{"formula": "Mg-Ga-Al compound Mg6Ga8Al", "sg": "No. 148", "xc": "r²SCAN", "Re(ε) at 633 nm": -29, "imaginary part of the dielectric constant at a wavelength of 633 nm": 17}
{"formula": "Sr3V0.5Ru1.5O7", "sg": "No. 139", "case": "random solid solution", "xc": "r2SCAN+U", "average magnitude of the local Ru spin moment (atomic spheres) [Bohr magnetons]": 1.10, "average magnitude of the local V spin moment (atomic spheres) [Bohr magnetons]": 0.75, "average magnitude of the local O spin moment (atomic spheres) [Bohr magnetons]": 0.11}
{"formula": "Ra-Sn compound Ra2Sn", "sg": "No. 225", "xc": "r²SCAN", "E above hull [meV atom⁻¹]": 32, "cohesive energy (E_coh) [eV per atom]": 2.66, "density [g/cc]": 5.85, "heat of formation with spin-orbit effects included [eV per atom]": -0.601}
{"formula": "PdTaTe3S", "sg": "No. 156", "xc": "HSE06+D3(BJ)", "electronic DOS in a window of about ±0.2 eV centered on the Fermi energy [states/eV per atom]": 0.496, "Voigt–Reuss–Hill shear modulus [GPa]": 29.83, "E_VRH [GPa]": 75.71, "Poisson's ratio (Voigt–Reuss–Hill average)": 0.269}